DFT results

Q: What does LDA give for SrGe$_{2}$Te$_{3}$ (P$\bar{3}$m1)?
A: The unit cell volume (6 atoms) is 170.5 Å³.